Computed values

Calculations on wolframite-type ScNbO4 in P2/c with GGA-PBEsol yield a volume of the conventional unit cell (Z = 2) of 138.1 Å³ and a volume per atom of 11.51 Å³.

Calculations on rhombohedral HgZnSTe in R3m, #160 with Stillinger-Weber (force field) yield a volume of the conventional unit cell (hexagonal axes) of 319.2 Å³ and a number of atoms in the cell of 12.